r2SCAN predicts that pentatitanium trisilicide (#193) has a free-carrier plasma frequency of 2.6 eV, an rms Fermi velocity of 0.29 ×10⁶ m/s, a Fermi-level density of states g(E_F) summed over spin of 0.46 per eV per atom, an electron–phonon coupling constant λ of 0.26, a transport electron-phonon coupling constant of 0.27 and an energy below which phonons contribute 50% of the transport coupling constant λ_tr of 23 meV.